DFT results

crystal & space group & case & method & remark & result & experiment \\
\hline
Mg$_{3}$Ga$_{4}$Al$_{2}$Te$_{12}$ & P1, no. 1 & - & r2SCAN & - & mean atomic volume 35 A^3/atom & - \\
chalcopyrite zinc germanium diarsenide & - & - & HSE06 & - & calculated E$_{gap}$ 1.1 eV & band gap = 1.15 eV (chalcopyrite, 300 K) \\
Ag$_{2}$InGaO$_{4}$ & P$\bar{3}$m1, no. 164 & vacant In site & r2SCAN with HSE06 band edges & further charges may be stable & number of unpaired electrons in the +1 charge state 0.00; number of unpaired electrons in the -2 charge state 1; number of unpaired electrons in the -3 charge state 0.00 & - \\
Sc3Rh2PtGa3 & P-62m & - & r2SCAN & - & principal EFG component V$_{zz}$ at the Sc site 1.04 ×10²¹ V/m²; (V$_{xx}$ − V$_{yy}$)/V$_{zz}$ at the Sc site 0.56; modulus of the scandium nuclear quadrupole coupling e²Qq/h 5.55 MHz; position of the highest-frequency peak in the scandium NQR spectrum 1.15 MHz; principal EFG component V$_{zz}$ at the Rh site 12.4 ×10²¹ V/m²; (V$_{xx}$ − V$_{yy}$)/V$_{zz}$ at the Rh site 0.00 & - \\
La$_{2}$AsTe & P4/mmm, no. 123 & (1 1 0) face, d$_{slab}$ = 12.5 Å & AM05 & - & work function Φ 2.7 eV & - \\
SnGe2Se3 & P21/m & - & HSE06 & - & calculated E$_{gap}$ 0.5 eV & - \\
10H-carborundum & P3m1, no. 156 & - & r2SCAN & - & C11 524 GPa; C12 110 GPa; C13 51.4 GPa; C33 575 GPa; C44 174 GPa; C14 -0.1 GPa & - \\
ZnPtTaO$_{6}$ & P4$_{2}$nm, no. 102 & - & r2SCAN & - & mean atomic volume 11 A^3/atom & - \\
Ba$_{2}$Ni(OH)$_{6}$ & P2$_{1}$/c, no. 14 & - & HSE06 & - & high-frequency dielectric constant 3.01; index of refraction (n) 1.73; birefringence δ 0.012; optical reflectivity at photon energies below E$_{g}$ 0.072; α$_{e}$ 15.2 Å³ per formula unit & - \\
LiCo$_{2}$GaSe$_{4}$ & I$\bar{4}$2m, no. 121 & - & r2SCAN & - & mean atomic volume 22 A^3/atom & - \\
Am$_{5}$Ru$_{2}$O$_{12}$ & C2/m, no. 12 & - & r2SCAN & - & Drude plasma energy ħΩ_p 0.72 eV; rms Fermi velocity ⟨v_F²⟩^(1/2) 0.75 ×10⁵ m/s; resistivity–mean free path product (ρλ) 77.0 ×10⁻¹⁶ Ω m²; lowest plasma frequency ω$_{p}$ 0.52 eV; maximum plasma frequency 0.84 eV; product of resistivity and electron mean free path along the most favourable axis 59.9 ×10⁻¹⁶ Ω m² & - \\
Cu$_{2}$HgIn$_{2}$S$_{5}$ & Cm, no. 8 & S-site F, position 2a, x/a = 0.29, y/b = 0, z/c = 0.53 & r2SCAN with HSE06 band edges & - & trap level E$_{t}$ − E$_{v}$ (+/0) 0.74 eV; trap depth E$_{c}$ − E$_{t}$ (+/0) 0.01 eV & - \\
C$_{28}$H$_{18}$N$_{4}$O$_{4}$S$_{4}$ & P$\bar{1}$, no. 2 & - & r2SCAN+rVV10 & - & hole eff. mass (b direction) 5.9 m_0; hole effective mass at 3° from the normal to the bc plane 7.0 m_0 & - \\
Ti$_{2}$Ru & Cmcm, no. 63 & - & r2SCAN & - & D(E) averaged from about 0.4 eV below to about 0.4 eV above E$_{F}$ 0.723 states/eV per atom & - \\
Be2Si2AsP3 & C2 & - & r2SCAN & - & C11 194 GPa; C12 58.7 GPa; C13 37.8 GPa; C22 169 GPa; C23 58.4 GPa; C33 189 GPa & - \\
Na$_{2}$PdBr$_{5}$ & Cmcm, no. 63 & - & r2SCAN+rVV10 & - & real part of the dielectric function at 633 nm 3.3; Im(ε) at 633 nm 4.9 & - \\